Calculated properties

Cu2CdSiTeS3 [Pmn21] | DFT (r2SCAN) | magnetic moment: 0.00 μB/formula unit
BaSrCuO3 [C2/m] | DFT (r2SCAN) | magnetic moment: 0.00 μB/formula unit
Ca2AsVO6 [I4/m] | DFT (LDA) | magnetic moment: 0.00 μB/formula unit
NiPd [P-3m1] | DFT (PBE) (remark: another spin order may be lower) | magnetic moment: 1.03 μB/formula unit
TiV5As2 [P-4m2] | DFT (PBEsol) | magnetic moment: 0.00 μB/formula unit
YAg4Ga3(SO4)8 [C2/m] | r²SCANh | magnetic moment: 0.00 μB/formula unit
BiUTaO6 [Pc] | DFT (r2SCAN) (remark: the magnetic order is undecided) | magnetic moment: 2.00 μB/formula unit
Sm2MgPtO6 [P2_1/c] | DFT (PBE) (remark: 4f moments left out) | magnetic moment: 0.00 μB/formula unit
MnCo2InN [P4/mmm] | DFT (PBEsol) (remark: doubtful) | magnetic moment: 2.07 μB/formula unit
Y6CN2 [C2/m] | r²SCAN+rVV10 | magnetic moment: 0.00 μB/formula unit
Fe3Co2 [P4/mmm] | DFT (r2SCAN) | magnetic moment: 12.12 μB/formula unit
Co10NiAg [P3m1] | DFT (PBE) (remark: another spin order may be lower) | magnetic moment: 17.42 μB/formula unit